SrMg2Ag4 (No. 139) | DFT (r2SCAN) | per-atom electron population of the occupied Ag(4d) states: 9.9 | barycentre of the filled part of the Ag 4d band referenced to the Fermi energy: -5.07 eV
LaZnAl2 (No. 62) | DFT (r2SCAN) | interband ε_2 at 3 eV: 14 | interband ε_2 at 5 eV: 9.0
Sr4Al6O12Te (I-43m), electrons | HSE06 + SOC | maximum S²σ/τ at 300 K: 2.5 ×10¹⁰ W/(m K² s) | maximum S²σ/τ at 600 K: 7.0 ×10¹⁰ W/(m K² s) | maximum S²σ/τ at 900 K: 13 ×10¹⁰ W/(m K² s)
Sr2Ca6PtAg (No. 225) | DFT (r2SCAN) | d ln M/d ln V: -0.26 | inverse volume compressibility: 23.7 GPa
Sc2TiRh5B2 (No. 127), C-for-B substitution (C_B), 1 in 8 | DFT (r2SCAN) | substitutional energy: 2.19 eV
SrMgNi4 (No. 216) | DFT (r2SCAN) | ω_p: 2.99 eV | Fermi-surface rms average of v_F: 2.72 ×10⁵ m/s | ρλ: 18.2 ×10⁻¹⁶ Ω m² | spin polarization P of the electric current: 22 %
alpha-plumbous oxide (No. 129), missing O atom (v_O), in the growth that favours it most | r2SCAN+rVV10 with HSE06 band edges (remark: further charges may be stable) | formation energy ΔE_f with the Fermi level at the center of the bandgap: 0.37 eV
NaCa4(BO3)3 (Ama2) | hybrid DFT (HSE06) | calculated energy gap: 5.91 eV
Mg2Zn3O5 (No. 44) | DFT (r2SCAN) | calculated lowest direct bandgap: 2.119 eV; vs experimental value: Zn0.6Mg0.4O (alloy, wurtzite, P63mc): optical gap 4.35 eV (film, 298 K, approximate, excitonic absorption edge, barrier layers, optical transmittance)
Co3Pt7 (C2/m) | DFT (r2SCAN) | density of states at the Fermi energy: 0.84 per eV per atom
K2BaFeO4 (I-4) | r2SCAN+U shifted to the HSE06 gap | static refractive index n(0): 1.86 | high-frequency dielectric constant: 3.47 | n(589 nm): 1.94 | birefringence in the long-wavelength limit: 0.214 | Δn at 589 nm: 0.265 | reciprocal dispersive power: 13
CsRbV2N4 (F-43m) | DFT (r2SCAN) | minimum optical phonon frequency ω_min at the Γ point (imaginary modes negative): 60.68 cm⁻¹
Rb2MnBr4 (No. 139) | r2SCAN+U+rVV10 | formation energy: -1.69 eV/atom
Ti3Nb2Mo (001) (No. 12) | DFT (r2SCAN) | E_surf: 2.17 J/m^2
RuAl(110) on TiB(210) (FeB structure) | r2SCAN+rVV10 (remark: this method failed its lab check) | ideal work of separation: 4.63 J/m^2 | work of adhesion (lesser of the work of separation and twice the metal surface energy): 4.63 J/m^2 | Young's contact angle: 45 °
Sr3Fe2CmO8 (Amm2) | r2SCAN+U | b-axis hole effective mass: 2.8 m_e | hole eff. mass (a direction): 3.2 m_e